Computed values

| Compound | Symmetry | System | Method | Remark | Result |
|---|---|---|---|---|---|
| cubic Hf₄CB₃ | #221 | - | SevenNet-l3i5 (machine-learned potential) | - | min. optical phonon freq. at Γ (imag. as negative) 95.23 cm^-1 |
| orthorhombic Zr₃GeB | #63 | - | r2SCAN | - | ΔEf -0.72 eV/atom |
| Pnma BaCl2(101) on P-1 HfZrO4(110) [baddeleyite (110)] | - | - | r2SCAN+rVV10 | - | work of separation 0.945 J/m²; minimum distance across the interface d_min 2.49 Å; interfacial dipole shift 0.644 eV |
| cubic perovskite BaRuO3 | Pm-3m | - | r2SCAN | - | magnetic moment at the Ru site 1.26 μB; magnetic moment at the O site 0.19 μB |
| trigonal SnVSbO₆ | #163 | - | r2SCAN+U | - | V-projected spin moment magnitude from a calculation with spin-orbit coupling 1.53 μB |
| orthorhombic SrMgAuGa₂ | #44 | - | r2SCAN | - | unscreened Drude ħω_p 5.12 eV; smallest eigenvalue of the unscreened plasma frequency tensor 4.63 eV; lowest-energy plasmon 11.81 eV; absorptance averaged over the solar spectrum in the opaque limit 40 %; luminous transmittance T_lum for a 10 nm thin film 17 %; hyperbolic bandwidth 0.00 eV |
| KCdGe | P21/c | (100) surface | r2SCAN | - | workfunction 2.34 eV |
| rhombohedral Cd₄SeS₃ | #160 | antisite selenium on the cadmium sublattice, site 3a at 0 0 0.5, in the growth that favours it most | r2SCAN+rVV10 with HSE06 band edges | further charges may be stable | ΔHf (EF = E_VBM + Eg/2) 1.81 eV |
| InBiS | C2/m | sheet, 1 layer | optB88-vdW | - | surface electron affinity χ 3.73 eV |
| tetragonal Ca₂CuNSe | #123 | - | r2SCAN | - | averaged LO-phonon energy ELO 38 meV |
| tetragonal K₂PdBr₂Cl₄ | #139 | - | r2SCAN+rVV10 | - | principal component of the electric field gradient at the potassium site 0.187 ×10²¹ V/m²; EFG asymmetry parameter η at the K site 0.00; abs(CQ) for K 0.272 MHz; highest nuclear quadrupole resonance frequency of potassium 0.136 MHz; principal component of the electric field gradient at the bromine site 55.8 ×10²¹ V/m²; EFG asymmetry parameter η at the Br site 0.00 |
| monoclinic GeNb₂O₆ | #9 | hole-type charge carriers | r2SCAN with spin–orbit coupling | - | Seebeck coefficient at 300 K and a carrier concentration of 1e+18 cm⁻³ 626 μV K⁻¹; Seebeck coefficient at 300 K and a carrier concentration of 1e+19 cm⁻³ 428 μV K⁻¹; Seebeck coefficient at 300 K and a carrier concentration of 1e+20 cm⁻³ 233 μV K⁻¹; Seebeck coefficient at 300 K and a carrier concentration of 1e+21 cm⁻³ 69 μV K⁻¹ |
| trigonal AuCuIn₂Bi₄ | #156 | -1% biaxial strain in the (0001) plane | PBEsol | - | electronic DOS in a window of about ±0.2 eV centered on the Fermi energy 0.470 states/eV per atom; strain energy per atom 1.057 meV/atom; average in-plane stress (tensile positive) -0.620 GPa |
| monoclinic RhSbSe₄ | #12 | at 300 K | r2SCAN+rVV10 | - | cubic anharmonicity of the forces at classical thermal amplitudes as a percentage of the harmonic term 15; percentage contribution of four-phonon processes to the scattering of heat-carrying phonons 4; wave-like tunneling share of κL in percent 0.00 |
| orthorhombic Ni₅RhCu₂ | #71 | - | r2SCAN | - | DOS at EF 0.96 per eV per atom |
| rhombohedral Sr₃LaMn₂Ti₂O₁₂ | #166 | - | r2SCAN+U shifted to the HSE06 gap | - | calculated onset–gap separation (E_onset − E_gap) 0.04 eV; direct-transition absorption onset at α = 10 × 10⁴ cm⁻¹ 1.99 eV; ideal PCE at 0.5 μm absorber thickness (direct transitions only) 16.3 % |
| Pnma Ca2SiO4(010) on Cmc21 Bi2SiO5(100) | - | - | r2SCAN+rVV10 with HSE06 band edges | - | VBO (film − the substrate) -0.22 eV |
| rhombohedral La₈IrSe₄S₃ | #166 | Ir-193 Moessbauer spectrometry | r2SCAN+rVV10 | - | Ir Mössbauer shift δ (w.r.t. Ir metal) 3.66 mm/s |
| tetragonal La₅Ag₃ | #140 | - | r2SCAN | - | ρ 6.84 g cm⁻³; energy relative to competing phases 43 meV/atom; cohesive energy per atom 3.69 eV/atom; total DOS at the Fermi energy 0.93 per eV per atom |
| orthorhombic ZrIrSi | #62 | - | r2SCAN | - | net magnetization 0.00 μB/atom |
| monoclinic Ca₃Zn₂Sb₄ | #12 | - | r2SCAN+rVV10 | - | unscreened Drude ħω_p 1.81 eV; smallest eigenvalue of the unscreened plasma frequency tensor 0.87 eV; lowest-energy plasmon 13.72 eV; absorptance averaged over the solar spectrum in the opaque limit 62 %; luminous transmittance T_lum for a 10 nm thin film 29 %; hyperbolic bandwidth 0.29 eV |
| BaO-Bi₂O₃-SiO₂ glass (molar ratio 32.9:13.3:53.8) | - | - | r2SCAN+rVV10 | a learned potential made the glass; this method failed its lab check; its conductivities tend to be low | Allen-Feldman thermal conductivity at 300 K 0.444 W/m·K; thermal diffusivity (300 K) 0.241 mm²/s |
| tetragonal YNi₂Cu₄ | #139 | - | r2SCAN | - | interband ε2 at 3 eV 13; interband ε2 at 5 eV 6.4 |
| tetragonal Sc₂Ir₅InSi₂ | #127 | - | r2SCAN | - | DOS at EF 0.26 per eV per atom |